Zn4Se3S (R3m), S on Zn's site, site 3a at 0 0 0 by HSE06 → (0/1+) charge transition level above the VBM 0.31 eV, (0/1+) charge transition level below the CBM 2.16 eV, (2-/0) charge transition level above the VBM 1.48 eV, (2-/0) charge transition level below the CBM 1.00 eV
RhF$_{3}$ (R-3c), O-for-F substitution (O$_{F}$) by DD-RSH-CAM → (1-/0) charge transition level above the VBM 4.12 eV, (1-/0) charge transition level below the CBM 0.89 eV